DFT results

Formula & Space group & Method & Remark & Result \\
\hline
SrMoO3 & P-1 & r2SCAN+U & - & total spin moment 0.00 μB/formula unit \\
Pr₄Cu₂O₇ & C2/m & r2SCAN+rVV10 & 4f moments left out & magnetic moment per formula unit 0.00 μB \\
FeCo₂Ni₉ & P4/mmm & DFT-LDA & - & net moment 11.3 μB/formula unit \\
TiMnSb₂ & P-3m1 & DFT (PBE) & - & net magnetic moment 3.66 μB/formula unit \\
MnPbSTe & R3m & DFT (PBE) & not the ground state & net magnetic moment 5.00 μB/formula unit \\
Nb₃V₈Au & P3m1 & r2SCAN meta-GGA & - & total magnetic moment 1.01 μB per formula unit \\
Na₄InNp₃S₈ & R-3m & r2SCAN meta-GGA & - & magnetic moment per formula unit 11.92 μB \\
MgMnO₂ & P4/mmm & r2SCAN+rVV10 & not the ground state & total spin moment per formula unit 5.00 μB \\